First-principles data

| compound | theory | remark | max-to-min anisotropy ratio of the phonon thermal conductivity at room temperature from HSE06 BTE calculations | lowest principal lattice thermal conductivity (LTC) at room temperature from an HSE06 phonon BTE calculation [W m⁻¹ K⁻¹] | average lattice thermal conductivity at room temperature (HSE06) [W m⁻¹ K⁻¹] |
|---|---|---|---|---|---|
| stannite-type Cu2FeGeSe4 | Boltzmann equation in the hybrid HSE06 | without scattering by spins | 1.10 | 5.40 | 5.74 |